Simulation summary

## PtTl₆Se₂ (R3̄)
r2SCAN+rVV10 results
unit cell volume (hexagonal axes): 784.4 Å³
number of atoms in the cell: 27